DFT results

monoclinic Sr2Ir2Ge (space group C2/c, No. 15) / r²SCAN / magnetic moment 0.00 μB per formula unit
CdI2-type GeI2 (space group P-3m1) / r2SCAN+D4 / total spin moment 0.00 μB/formula unit